First-principles data

Compound; Symmetry; Method; Pa spin moment magnitude (with SOC) [μ_B]
lithium protactinium selenide LiPaSe2; R-3m, #166; DFT (r2SCAN); 1.16